Calculated properties

Within AM05, NaAuO2 (sodium aurate) [Cmcm] (uniaxial [010] strain of +1%) is found to have a harmonic mean of the directional hole effective masses of 2.089 m_0, a ΔE vs. the undeformed cell of 0.540 meV atom⁻¹ and a uniaxial stress σ (positive in tension) of 0.970 GPa.
K6AsBi [P-6m2] was studied in r²SCAN (remark: doubtful), where its harmonic mean of the directional hole effective masses equals 1.277 m_0.